DFT results

We ran r2SCAN on V3C2P [P63/mmc] and found that its imaginary part of the interband dielectric function at 3 eV is 16 and its imaginary part of the interband dielectric function at 5 eV is 14. When tetragonal MgGd$_2$O$_2$Se$_2$ [P4$_2$/nmc] is calculated with r2SCAN, the antiferromagnetic-to-paramagnetic transition temperature is 2.1 K, the T$_{ord}$ (mean field) is 11 K, the T$_{CW}$ is -26 K, the bandwidth of spin-wave excitations is 0.84 meV, the speed of the fastest magnons is 0.15 km/s and the magnon velocity (minimum) is 0.06 km/s. We ran HSE06 on monoclinic C$_{12}$H$_{21}$F$_2$NO$_3$S [P2$_1$] and found that its calculated band gap is 5.67 eV. We ran r2SCAN on cubic AuPd$_5$Se$_8$ [F$\bar{4}$3m] and found that its n(Pd 4d) per atom summed over filled states is 8.8, its Pd 4d-band center vs. E$_F$ (occupied states) is -3.71 eV, its n(Au 5d) per atom summed over filled states is 9.5, its Au 5d-band center vs. E$_F$ (occupied states) is -4.29 eV, its n(Se 4p) per atom summed over filled states is 4.3 and its Se 4p-band center vs. E$_F$ (occupied states) is -3.83 eV. When InGa2Al [Pmmm] is calculated with r2SCAN (remark: metallic, and in good metals electrons carry most of the heat), the ratio of bulk to shear moduli (K/G) is 4.22, the v$_l$ is 3.55 km/s, the transverse wave speed c$_T$ is 1.51 km/s, the average sound speed v$_{avg}$ is 1.70 km/s, the Debye temperature is 188 K and the minimal lattice thermal conductivity (k$_{min}$) is 0.50 W/(m K). When free carriers (electrons) in orthorhombic InYBa$_2$Se$_5$ [Cmc2$_1$] is calculated with HSE06+SOC, the Seebeck coefficient α for a doping density of 1e+18/cm³ at 600 K is -426 μV/K, the Seebeck coefficient α for a doping density of 1e+19/cm³ at 600 K is -236 μV/K and the Seebeck coefficient α for a doping density of 1e+20/cm³ at 600 K is -97 μV/K. When hexagonal Ga$_2$Pd$_4$HfSc [P$\bar{6}$m2] is calculated with r2SCAN, the ε$_1$ at 633 nm is 0.78 and the imaginary dielectric function ε$_2$(633 nm) is 7.7. We ran r2SCAN on Zr2RuPtSb2 [I-42d] and found that its root-mean-square displacement of zirconium along the c axis at 298 K is 0.063 Å, its 298 K rms displacement ⟨u_⊥c²⟩^(1/2) of zirconium atoms is 0.063 Å, its root-mean-square displacement of ruthenium along the c axis at 298 K is 0.061 Å, its 298 K rms displacement ⟨u_⊥c²⟩^(1/2) of ruthenium atoms is 0.062 Å, its root-mean-square displacement of platinum along the c axis at 298 K is 0.066 Å and its 298 K rms displacement ⟨u_⊥c²⟩^(1/2) of platinum atoms is 0.065 Å. When the point defect O$_\text{Te}$ in monoclinic GeNb$_2$Te$_4$ [P2$_1$/c] (lattice site 4e (0.37, 0.74, 0.12), growth environment where the defect forms most readily) is calculated with r²SCAN+rVV10 with HSE06 band edges, the E$_f$(q = +1, E$_F$ = E$_{VBM}$) is 2.46 eV and the E$_f$(q = 0, E$_F$ = E$_{VBM}$) is 2.20 eV. When monoclinic nickel niobate [C2/m] is calculated with WC, the magnetic moment is 0.22 Bohr magnetons per atom. We ran r²SCAN+U on tetragonal NiMgRb$_2$F$_6$ [P4/mmm] and found that its average on-site plus induced spin moment μ$_s$ per Ni is 2 μ_B. We ran r2SCAN on tetragonal Au$_4$MgY$_2$Si$_3$ [P$\bar{4}$m2] and found that its optical reflectivity R at 450 nm is 52 %, its optical reflectivity R at 550 nm is 49 %, its optical reflectivity R at 633 nm is 46 % and its optical reflectivity R at 650 nm is 47 %. When Zr5Si2Sb2 [Cmce] is calculated with r2SCAN, the modulus of rigidity is 32 GPa and the elastic modulus is 87 GPa. We ran r²SCAN+D4 on a (010) slab of orthorhombic silicon monotelluride [Cmc2$_1$] and found that its surface energy σ is 0.13 J/m^2. We ran r²SCAN+rVV10 on tetragonal Ga$_2$AgSe$_4$ [P$\bar{4}$2m] and found that its ΔH$_f$ is -0.48 eV atom⁻¹. We ran v2-sregTM on trigonal AlW$_2$NbN$_4$ [P3m1] and found that its density of states N(E) averaged over approximately E$_F$ ± 0.2 eV is 0.413 states/eV per atom. When rhombohedral B$_4$AsSb$_3$ [R3m] is calculated with r2SCAN, the ΔH$_f$ is 0.26 eV atom⁻¹. When tetragonal Pd$_2$RhTa [P4/mmm] is calculated with r2SCAN, the modulus of rigidity is 119 GPa, the elastic modulus is 308 GPa, the Poisson's ratio is 0.29, the mass density is 13.8 g/cc, the B is 247 GPa and the universal anisotropy factor A$_U$ is 0.40. We ran HSE06 on BaCu2MnCl8 [C2/m] and found that its calculated band gap is 1.48 eV. We ran MACE-MPA-0 (machine-learned potential) on monoclinic lithium triniobate [C2/c] and found that its bulk elastic modulus is 86 GPa. We ran PBEsol on Pa15GeN16 [Im-3m] and found that its ΔH$_f$ is -1.59 eV atom⁻¹. When tetragonal GaCo$_2$Ti$_2$ [P4/mbm] is calculated with r2SCAN, the mean Bader basin volume V$_{Bader}$ of Ti is 9.8 Å^3, the mean Bader basin volume V$_{Bader}$ of Co is 15.5 Å^3 and the mean Bader basin volume V$_{Bader}$ of Ga is 17.1 Å^3. We ran r2SCAN on tetragonal Nb$_2$Ba$_3$O$_7$ [I4/mmm] and found that its volume per atom is 15.1 Å³ per atom. We ran r²SCAN+rVV10 on hexagonal MoWSe$_3$S [P$\bar{6}$m2] and found that its volume per atom is 20.0 Å³ per atom. We ran MACE-MPA-0 (machine-learned potential) on monoclinic Sn$_4$Sr$_4$As$_3$P [Cm] and found that its elastic Debye temperature θ$_D$ is 191.8 K. When tetragonal lutetium arsenate [I4$_1$/a] is calculated with r2SCAN, the magnetic moment is 0.00 Bohr magnetons per atom. We ran r2SCAN on V5W3 [Cmmm] and found that its calculated band gap is 0.00 eV. When monoclinic LaKSiSe$_4$ [P2$_1$] is calculated with r²SCAN+rVV10, the single-crystal elastic constant C44 is 10.7 GPa, the single-crystal elastic constant C55 is 13.8 GPa, the single-crystal elastic constant C66 is 12.8 GPa, the single-crystal elastic constant C15 is -9.4 GPa, the single-crystal elastic constant C25 is 1.0 GPa and the single-crystal elastic constant C35 is 1.9 GPa. We ran HSE06 on jamesonite FePb$_4$Sb$_6$S$_{14}$ and found that its calculated band gap is 1.83 eV. We ran r2SCAN on Sr2Rh3PdSb4 [P-4m2] and found that its Pd NQCC (absolute value) is 55.1 MHz and its highest pure quadrupole resonance frequency of palladium is 16.5 MHz. When monoclinic ScY$_2$Rb$_3$S$_6$ [C2/m] is calculated with r²SCAN+rVV10, the single-crystal elastic constant C46 is 11.5 GPa. When orthorhombic CrAlZr$_6$O$_2$ [Amm2] is calculated with r2SCAN, the mean Cr–neighbor distance (8 nearest neighbors) is 2.755 Å.